Computed values

Compound  Symmetry  Case  Method  ρ × λ parallel to the c axis [10⁻¹⁶ Ω m²]
MgCd intermetallic  P4/mmm, No. 123  at the lattice parameters of PdCd  GGA-PBEsol  7.494